First-principles data

r²SCAN with HSE06 band edges predicts that HfO2 with a crystalline MoNi overlayer, interfacial oxygen 4.5 nm⁻² (remark: a learned potential made the glass; doubtful) has a p-type barrier height of 3.357 eV.